We ran r2SCAN on Br6 Cs1 Mo1 [R-3m, No. 166] and found that its conventional cell volume (hexagonal axes) is 838.3 Å³, its number of atoms in the cell is 24 and its volume per atom is 34.93 Å³.

We ran MACE-MPA-0 (machine-learned potential) on Ge2 O8 Si1 Sn1 [P-4, No. 81] and found that its conventional cell volume is 215.4 Å³ and its number of formula units Z is 1.

When SrLaAgZn [Pm] is calculated with HSE06, the conventional cell volume (4 atoms) is 121.5 Å³.

We ran r2SCAN on Ge1 S2 Sb2 Te2 [Imm2, No. 44] and found that its conventional cell volume (14 atoms) is 402.6 Å³.

When RbRuO3 [R-3m] is calculated with MACE-MPA-0 (machine-learned potential), the conventional cell volume (hexagonal axes, 30 atoms) is 481.9 Å³.

We ran PET-OMat-S (machine-learned potential) on Cd1 Sc3 [P63/mmc, No. 194] and found that its conventional cell volume (Z = 2) is 184.9 Å³.

We ran PET-MAD-S 1.6 (machine-learned potential) on InAl5P2Sb4 [Cm] and found that its conventional cell volume (24 atoms) is 650.1 Å³.

When Cu8 In7 Mg16 Pd1 Se32 [P1, No. 1] is calculated with r2SCAN+rVV10, the conventional cell volume (64 atoms) is 1599 Å³ and the volume per atom is 24.98 Å³.

We ran PBEsol on SrAg2 [P6/mmm] and found that its conventional cell volume is 76.68 Å³, its number of formula units Z is 1 and its volume per atom is 25.56 Å³.

When Co4 Nb2 P3 [P-62m, No. 189] is calculated with r2SCAN, the conventional cell volume is 434.2 Å³ and the number of formula units Z is 4.

When Heusler Ni2NbGa [Fm-3m] is calculated with B3LYP, the conventional cell volume is 216.3 Å³, the number of atoms in the cell is 16 and the volume per atom is 13.52 Å³.

We ran PBEsol on Ag4 Ca1 Sr1 [Cm, No. 8] and found that its conventional cell volume (12 atoms) is 281.1 Å³.